Calculated properties

## In3Bi (Fm-3m)
DFT-PBEsol results
unit cell volume (16 atoms): 440.2 Å³

## rhombohedral Bi2Te2S (R-3m, rhombohedral)
PBE+D3(BJ) results
cell volume V (hexagonal axes): 456.9 Å³
number of atoms in the cell: 15
volume per atom: 30.46 Å³